Calculated properties

KLiPuBr$_{5}$ (space group No. 15) was studied in r2SCAN+U, where its onset of opposite-spin states below the top of the valence band equals 0.99 eV and its conduction band edge splitting ΔE$_{c}$ between spin channels equals 1.70 eV.

Within r²SCAN, K$_{2}$MnCr$_{2}$S$_{6}$ (space group No. 12) is found to have an onset of opposite-spin states below the top of the valence band of 0.11 eV and a conduction band edge splitting ΔE$_{c}$ between spin channels of 0.43 eV.

Within r2SCAN+rVV10, Li$_{4}$Y$_{3}$NpTe$_{8}$ (space group No. 166) is found to have an onset of opposite-spin states below the top of the valence band of 0.57 eV and a conduction band edge splitting ΔE$_{c}$ between spin channels of 0.13 eV.

Within r2SCAN+U, MgMnV$_{4}$O$_{12}$ (space group No. 1) is found to have an onset of opposite-spin states below the top of the valence band of 1.34 eV and a conduction band edge splitting ΔE$_{c}$ between spin channels of 0.30 eV.

NpBr$_{4}$ (space group No. 13) was studied in r2SCAN+rVV10, where its onset of opposite-spin states below the top of the valence band equals 0.45 eV and its conduction band edge splitting ΔE$_{c}$ between spin channels equals 0.91 eV.

Within r2SCAN+U, MnPtGeO$_{6}$ (space group No. 163) is found to have an onset of opposite-spin states below the top of the valence band of 0.18 eV and a conduction band edge splitting ΔE$_{c}$ between spin channels of 1.39 eV.

Within r2SCAN+rVV10, Cs2Li2US4 (space group C2/m, monoclinic) is found to have an onset of opposite-spin states below the top of the valence band of 1.52 eV and a conduction band edge splitting ΔE$_{c}$ between spin channels of 0.83 eV.

Within r2SCAN+U, Mn$_{6}$OF$_{11}$ (space group No. 5) is found to have an onset of opposite-spin states below the top of the valence band of 0.70 eV and a conduction band edge splitting ΔE$_{c}$ between spin channels of 2.88 eV.

NpIBrF (space group R3m) was studied in r2SCAN+rVV10, where its onset of opposite-spin states below the top of the valence band equals 1.00 eV and its conduction band edge splitting ΔE$_{c}$ between spin channels equals 0.72 eV.

Within r²SCAN, LiAm2RuO6 (space group P21/c) is found to have an onset of opposite-spin states below the top of the valence band of 0.78 eV and a conduction band edge splitting ΔE$_{c}$ between spin channels of 2.53 eV.

BaVS$_{3}$ (space group No. 62) was studied in r²SCAN, where its onset of opposite-spin states below the top of the valence band equals 0.53 eV and its conduction band edge splitting ΔE$_{c}$ between spin channels equals 0.34 eV.

In2Nb6VCl18 (space group R-3) was studied in r2SCAN+U, where its onset of opposite-spin states below the top of the valence band equals 0.00 eV and its conduction band edge splitting ΔE$_{c}$ between spin channels equals 0.00 eV.

Within r2SCAN+U+rVV10, BiFe$_{2}$Si$_{2}$O$_{9}$ (space group No. 1) is found to have an onset of opposite-spin states below the top of the valence band of 0.17 eV and a conduction band edge splitting ΔE$_{c}$ between spin channels of 1.28 eV.

K3La2CeSe6 (space group C2/m, monoclinic) was studied in r2SCAN+rVV10, where its onset of opposite-spin states below the top of the valence band equals 1.53 eV and its conduction band edge splitting ΔE$_{c}$ between spin channels equals 0.05 eV.

Within r2SCAN+U, Co5V2O8(OH)4 (space group C2/m) is found to have an onset of opposite-spin states below the top of the valence band of 0.09 eV and a conduction band edge splitting ΔE$_{c}$ between spin channels of 0.00 eV.

Mn$_{5}$Sb(PO$_{4}$)$_{6}$ (space group No. 1) was studied in r2SCAN+U, where its onset of opposite-spin states below the top of the valence band equals 0.07 eV and its conduction band edge splitting ΔE$_{c}$ between spin channels equals 0.03 eV.

RaMn$_{3}$(PO$_{4}$)$_{3}$ (space group No. 74) was studied in r2SCAN+U, where its onset of opposite-spin states below the top of the valence band equals 1.29 eV and its conduction band edge splitting ΔE$_{c}$ between spin channels equals 3.10 eV.

Within r2SCAN+U, K$_{3}$Ce(PO$_{4}$)$_{2}$ (space group No. 11) is found to have an onset of opposite-spin states below the top of the valence band of 2.27 eV and a conduction band edge splitting ΔE$_{c}$ between spin channels of 0.83 eV.

Within r2SCAN+rVV10, C$_{8}$H$_{10}$CoN$_{4}$O$_{6}$S$_{2}$ (space group No. 2) is found to have an onset of opposite-spin states below the top of the valence band of 0.32 eV and a conduction band edge splitting ΔE$_{c}$ between spin channels of 0.97 eV.

RbCeRuH$_{6}$ (space group No. 216) was studied in r²SCAN, where its onset of opposite-spin states below the top of the valence band equals 0.49 eV and its conduction band edge splitting ΔE$_{c}$ between spin channels equals 0.73 eV.

Within r2SCAN+U, Co$_{2}$Ti$_{3}$Sb(PO$_{4}$)$_{6}$ (space group No. 1) is found to have an onset of opposite-spin states below the top of the valence band of 1.14 eV and a conduction band edge splitting ΔE$_{c}$ between spin channels of 0.00 eV.

Within r2SCAN+U, Cs$_{3}$K$_{2}$NpF$_{9}$ (space group No. 164) is found to have an onset of opposite-spin states below the top of the valence band of 0.82 eV and a conduction band edge splitting ΔE$_{c}$ between spin channels of 0.24 eV.

Li$_{4}$Ni$_{3}$Fe(PO$_{4}$)$_{4}$ (space group No. 6) was studied in r2SCAN+U, where its onset of opposite-spin states below the top of the valence band equals 1.27 eV and its conduction band edge splitting ΔE$_{c}$ between spin channels equals 0.09 eV.

FeTcF$_{6}$ (space group No. 2) was studied in r2SCAN+U, where its onset of opposite-spin states below the top of the valence band equals 1.95 eV and its conduction band edge splitting ΔE$_{c}$ between spin channels equals 0.91 eV.

Within r2SCAN+rVV10, Ba$_{3}$GdLuS$_{6}$ (space group No. 167) is found to have an onset of opposite-spin states below the top of the valence band of 0.05 eV and a conduction band edge splitting ΔE$_{c}$ between spin channels of 0.24 eV.

Within r2SCAN+U+rVV10, Fe$_{2}$HCl$_{6}$ (space group No. 2) is found to have an onset of opposite-spin states below the top of the valence band of 0.38 eV and a conduction band edge splitting ΔE$_{c}$ between spin channels of 1.58 eV.

Li$_{5}$Rh$_{3}$O$_{8}$ (space group No. 2) was studied in r²SCAN, where its onset of opposite-spin states below the top of the valence band equals 0.12 eV and its conduction band edge splitting ΔE$_{c}$ between spin channels equals 2.03 eV.

HfCrFeAl (space group No. 216) was studied in r²SCAN, where its onset of opposite-spin states below the top of the valence band equals 0.51 eV and its conduction band edge splitting ΔE$_{c}$ between spin channels equals 0.06 eV.

Nb8O3(PO4)(P2O7)7 (space group P1) was studied in r²SCAN, where its onset of opposite-spin states below the top of the valence band equals 2.39 eV and its conduction band edge splitting ΔE$_{c}$ between spin channels equals 0.04 eV.

SrMnO$_{4}$ (space group No. 14) was studied in r2SCAN+U, where its onset of opposite-spin states below the top of the valence band equals 1.41 eV and its conduction band edge splitting ΔE$_{c}$ between spin channels equals 1.00 eV.

Tb$_{6}$IrBr$_{10}$ (space group No. 2) was studied in r2SCAN+rVV10, where its onset of opposite-spin states below the top of the valence band equals 0.07 eV and its conduction band edge splitting ΔE$_{c}$ between spin channels equals 0.83 eV.

Within r2SCAN+U, orthorhombic Li$_{3}$VF$_{6}$ is found to have an onset of opposite-spin states below the top of the valence band of 3.38 eV and a conduction band edge splitting ΔE$_{c}$ between spin channels of 1.24 eV.